Simulation summary

Q: What does r2SCAN+U give for perovskite TmMnO$_{3}$?
A: The volume per atom is 11.0 A^3/atom.

Q: What does r2SCAN+rVV10 give for CH$_{4}$N$_{6}$ (P2$_{1}$/c)?
A: The 2p-projected electron count per C site in the occupied bands is 2.0, the carbon 2p band centre (filled states only, valence band top at zero) is -6.61 eV, the 1s-projected electron count per H site in the occupied bands is 0.5, the hydrogen 1s band centre (filled states only, valence band top at zero) is -7.36 eV, the 2p-projected electron count per N site in the occupied bands is 3.5 and the nitrogen 2p band centre (filled states only, valence band top at zero) is -4.76 eV.

Task: estimate the r2SCAN+rVV10 result for BaMgSnSb2 (Cmc2_1, orthorhombic).
Answer: ε$_{2}$ at 3 eV excluding the intraband (Drude) term 17 and ε$_{2}$ at 5 eV excluding the intraband (Drude) term 7.8

Task: estimate the r²SCAN result for the zirconium aluminum silicide Zr$_{2}$Al$_{5}$Si (Pbam).
Answer: (ρλ)_max (worst transport axis) 11.7 ×10⁻¹⁶ Ω m²